AlGaSb2 (space group P-4m2, No. 115)
functional: DFT (PBE)
unit cell volume: 120.5 Å³
number of formula units Z: 1
volume per atom: 30.12 Å³

NbNiCuAl (space group F-43m)
functional: DFT-LDA
unit cell volume: 207.7 Å³
number of atoms in the cell: 16

CdSnMg2Te4 (space group I-4, No. 82)
functional: AM05
unit cell volume: 596.7 Å³
number of formula units Z: 2

Ag15Al8B8Se32Br (space group P2, No. 3)
functional: r²SCANh
volume of the conventional unit cell (Z = 1): 1405 Å³

ScCo2NbO6 (space group R3)
functional: PBE+U
cell volume (hexagonal axes): 342.3 Å³
number of atoms in the cell: 30

Ta3Rh (space group Pm-3n, No. 223)
functional: DFT (PBEsol)
unit cell volume: 133.4 Å³
number of formula units Z: 2
volume per atom: 16.68 Å³

LiNbO3-type zinc metagermanate (space group R3c, No. 161)
functional: rigid-ion Morse (force field)
conventional cell volume (hexagonal axes): 283.4 Å³
number of formula units Z: 6
volume per atom: 9.447 Å³

LiSnCl3 (space group R3c)
functional: r²SCAN+rVV10
volume of the unit cell (hexagonal axes, Z = 6): 728.4 Å³

UNI (space group P4/nmm)
functional: rVV10
conventional cell volume: 146.9 Å³
number of atoms in the cell: 6
volume per atom: 24.49 Å³

Na3Os5Pb2 (space group P2_1/m, No. 11)
functional: r2SCAN meta-GGA
cell volume V: 1671 Å³
number of formula units Z: 8
volume per atom: 20.89 Å³

Ti4CN3 (space group Cmmm, No. 65)
functional: GFN1-xTB (tight binding)
volume of the unit cell: 149.8 Å³
number of atoms in the cell: 16

InSb (indium monoantimonide) (space group I4_1/amd, No. 141)
functional: r²SCAN+D3(BJ)-ATM
conventional cell volume (8 atoms): 213.7 Å³